Computed values

* Ti6Co2Ni in Fmmm: r2SCAN shear modulus 74.5 GPa, Young's modulus 190 GPa, Poisson ratio 0.28, density 5.92 g/cm³, hydrostatic bulk modulus 142 GPa, universal anisotropy index 0.20
* CoGaGe2 in Cmcm: PBEsol shear modulus 51 GPa, Young's modulus 134 GPa
* La5Co3 in P-1: r2SCAN shear modulus 12.0 GPa, Young's modulus 32.5 GPa, Poisson ratio 0.35, density 6.80 g/cm³, hydrostatic bulk modulus 36.8 GPa, universal anisotropy index 0.62
* MgScGaS4 in Pnma: r2SCAN shear modulus 33.3 GPa, Young's modulus 85.2 GPa, Poisson ratio 0.28, density 3.04 g/cm³, hydrostatic bulk modulus 63.8 GPa, universal anisotropy index 0.19
* Sr3Sc4Zn10 in P-6m2: r2SCAN+rVV10 shear modulus 25 GPa, Young's modulus 62 GPa
* Sc5GeTe4 in R-3m: r2SCAN+rVV10 shear modulus 43 GPa, Young's modulus 108 GPa
* Pd3Al7 in Im-3m: r2SCAN shear modulus 58.2 GPa, Young's modulus 150 GPa, Poisson ratio 0.29, density 5.09 g/cm³, hydrostatic bulk modulus 119 GPa, universal anisotropy index 0.22
* Ti5Ge3C in P6_3/mcm: r2SCAN shear modulus 111 GPa, Young's modulus 267 GPa, Poisson ratio 0.21, density 6.01 g/cm³, hydrostatic bulk modulus 151 GPa, universal anisotropy index 0.01
* Sr3In2(PO4)4 in P21/c: r2SCAN shear modulus 36.5 GPa, Young's modulus 86.2 GPa, Poisson ratio 0.18, density 4.28 g/cm³, hydrostatic bulk modulus 37.2 GPa, universal anisotropy index 1.8
* Ba4AsPO in Cmcm: r2SCAN+rVV10 shear modulus 23.6 GPa, Young's modulus 60.2 GPa, Poisson ratio 0.28, density 4.99 g/cm³, hydrostatic bulk modulus 44.7 GPa, universal anisotropy index 0.35
* SrLaAu3 in Cmcm: r2SCAN shear modulus 9 GPa, Young's modulus 25 GPa
* Mg3Mn3O4(BO3)2 in P1: r2SCAN+U shear modulus 72.3 GPa, Young's modulus 188 GPa, Poisson ratio 0.30, density 3.97 g/cm³, hydrostatic bulk modulus 158 GPa, universal anisotropy index 1.2; vs expt.: Mg3Mn3O4(BO3)2 (pinakiolite, C2/m): density 3.88 g/cm³